Calculated properties

WOs₂Zn [Fm-3m] | DFT-HSE06 | ρ_calc: 18.31 g/cm³
Rb2LiRhCl6 [P-3m1] | DFT-HSE06 | calculated min. direct gap: 3.36 eV | bandgap calculated with spin–orbit coupling (SOC): 3.31 eV
C₂₂H₂₈F₂O₉ [C2] | r²SCAN+rVV10 | volume: 8.9 Å³/atom
Ba₂CaGa₂As₄ [C2/m], hole transport | HSE06 + spin-orbit coupling | (S²σ/τ)_max at T = 300 K: 17 ×10¹⁰ W/(m K² s) | (S²σ/τ)_max at T = 600 K: 37 ×10¹⁰ W/(m K² s) | (S²σ/τ)_max at T = 900 K: 50 ×10¹⁰ W/(m K² s)
Na(110) deposited on Sr-ended SrHfO₃(010) (orthorhombic perovskite structure) | r²SCAN+rVV10 with HSE06 band edges | n-type Schottky barrier height: 1.86 eV
HoIrGe₂ [Immm] | DFT-r2SCAN | D(EF) with spin-orbit interaction: 0.28 per eV per atom
Sr2Ag3AuSb4 [P-4m2] | r²SCAN+rVV10 | average atomic basin volume of strontium from Bader analysis: 20.8 Å^3 | average atomic basin volume of silver from Bader analysis: 22.8 Å^3 | average atomic basin volume of gold from Bader analysis: 25.9 Å^3 | average atomic basin volume of antimony from Bader analysis: 30.0 Å^3
KLi₂(OH)₃ [P2₁/m] | r²SCAN+rVV10 | constant-volume specific heat (Cv, 298 K): 1.32 J/(g K)